According to DFT (PBEsol), rhombohedral Cd2Pb2SnS5 in R3m (on the lattice of Mg2Pb2SnS5) has a calculated lowest direct band-gap energy E_dir of 0.580 eV.

According to DFT (r2SCAN), orthorhombic Ba4MgSi2N6 in Fddd (at 600 K) has a lattice thermal conductivity along the a axis of 3.1 W m⁻¹ K⁻¹, a κph ∥ b of 0.82 W m⁻¹ K⁻¹ and a lattice thermal conductivity along the c axis of 1.2 W m⁻¹ K⁻¹.

According to r2SCAN+rVV10, amorphous Ge3PSe6 (remark: a learned potential made the glass) has a harmonic phonon specific heat at 500 K of 0.336 J/g·K and a harmonic phonon specific heat at 600 K of 0.339 J/g·K.

According to rVV10, trigonal ZrPt2Se3Te3 in P3m1 has a formation enthalpy of -0.5 eV atom⁻¹.